Calculated properties

We ran r²SCAN on PbMgKCs (P4/nmm) and found that its density is 3.29 g cm⁻³, its E_coh per atom is 1.71 eV/atom and its DOS at the Fermi level is 0.69 per eV per atom.

When Li3NbS4 (P-43m) is calculated with HSE, the calculated E_gap is 3.76 eV.

We ran GGA-PBEsol on B2PSb (P-4m2) (at 2 GPa) and found that its electron effective mass is 0.30 m0.

We ran r²SCAN on RbLu2F7 (I-4m2) and found that its ε∞ is 2.06, its frequency of the lowest Γ-point optical mode is -30 cm⁻¹ and its frequency of the highest optical mode at the Γ point (LO–TO splitting included) is 562 cm⁻¹.

When white tin (Sn) is calculated with GFN1-xTB (tight binding), the lowest zone-center optical phonon frequency (negative if imaginary) is -53.05 cm⁻¹.

We ran LDA on YTiGe (P4/nmm) (remark: doubtful: the average over energy may be far from the value at the Fermi level itself, and can even change the other way) and found that its average DOS within approximately ±0.2 eV of the Fermi level is 1.076 states/eV per atom.

When Al5AgS8 (F-43m) is calculated with r²SCAN, the density is 3.20 g cm⁻³, the energy relative to competing phases is 27 meV atom⁻¹ and the E_coh per atom is 4.30 eV/atom. Experiment gives Ag0.5Al2.5S4 (alloy, spinel, Fd-3m) a density of 3.26 g/cm³ (X-ray density).

We ran r²SCAN on glaserite-type Rb3LuP2O8 and found that its V/N is 15.9 Å³ per atom.

When BaPd8P (Fm-3m) is calculated with GGA-PBEsol, the density is 8.93 g cm⁻³ and the DOS at the Fermi level is 1.16 per eV per atom.

When Mg2Si (Fm-3m) (-1.2% uniaxial strain along [111]) is calculated with GGA-PBEsol, the lowest zone-center optical phonon frequency (negative if imaginary) is 260.0 cm⁻¹.

We ran r²SCAN on antiperovskite SnY3C and found that its V/N is 23.3 Å³ per atom.

When boron-doped diamond (C) with [B] = 10^19.65 cm⁻³ grown at 1700 °C is calculated with HSE (25% exact exchange, 33% in cubic BN) defect energies in mass action (remark: an upper limit), the log₁₀ of the charge carried by compensating defects in e per cm³ is 12.

We ran GGA-PBEsol on SnAl3 (Pm-3n) (remark: without LO-TO splitting) and found that its highest phonon wavenumber at q = 0 (without LO–TO splitting) is 340 cm⁻¹.

When InPtPd (C2/m) is calculated with r²SCAN, the magnetization M is 0.00 Bohr magnetons per atom.

When MoNbN2 (P63/mmc) is calculated with GGA-PBE, the calculated E_gap is 0.00 eV.

We ran r2SCAN+rVV10, calibrated on SnBeLiF5 (C2/m) and found that its δIS(¹¹⁹Sn) is 1.82 mm/s.